Calculations on a Se monovacancy (V_Se) in DyPSe3S (space group P-1) (Wyck. 2i, x/a = 0.07, y/b = 0.04, z/c = 0.73) with r2SCAN+rVV10 with HSE06 band edges (remark: further charges may be stable) yield a number of unpaired electrons in the +2 charge state of 0.00, a number of unpaired electrons in the +1 charge state of 1 and a number of unpaired electrons in the 0 charge state of 0.00.
With r²SCAN, we obtain for BaWN3 (space group C2) a VB1–VB2 splitting of 0.33 eV.